crystal, symmetry, method, remark, magnetic moment per formula unit [μB]
sodium manganese silicide NaMnSi, P4/nmm, r2SCAN, the magnetic order is undecided, 0.00
Sc4BSe3, R-3m, r2SCAN, -, 0.00
cesium hafnium nitride CsHf₂N₃, P6₃/mmc, r2SCAN, -, 0.00
Ba₂Sb₂As, Fmmm, PBE, -, 0.00
Mo₂O₅F₂, Fmm2, r2SCAN, -, 0.00
intermetallic ZrTi₆Pb₄, R3̄m, r2SCAN, -, 0.00
potassium sodium bismuth arsenide KNaBiAs, P2₁/c, r2SCAN+rVV10, -, 0.00
NaNbS2, P-6m2, r2SCAN+rVV10, -, 0.00
intermetallic Cr₇Ga, I4/mmm, AM05, doubtful; another spin order may be lower, 2.20
cesium barium beryllium arsenide CsBaBe₄As₄, P4/mmm, PBE, -, 0.00
rubidium sodium gadolinium fluoride Rb₂NaGdF₆, Fm3̄m, r2SCAN, -, 7.0
intermetallic CoCu₅, P4/mmm, r2SCAN+rVV10, another spin order may be lower, 1.77